With HSE06 with spin–orbit coupling, we obtain for conduction electrons in Pb₂(C₂O₄)Cl₂ (space group C2/m, No. 12) a highest power factor over relaxation time (300 K) of 19 ×10¹⁰ W/(m K² s), a highest power factor over relaxation time (600 K) of 29 ×10¹⁰ W/(m K² s) and a highest power factor over relaxation time (900 K) of 30 ×10¹⁰ W/(m K² s).
Calculations on conduction electrons in AlSiS (space group R3̄m, No. 166) with HSE06 with spin–orbit coupling yield a highest power factor over relaxation time (300 K) of 13 ×10¹⁰ W/(m K² s), a highest power factor over relaxation time (600 K) of 32 ×10¹⁰ W/(m K² s) and a highest power factor over relaxation time (900 K) of 54 ×10¹⁰ W/(m K² s).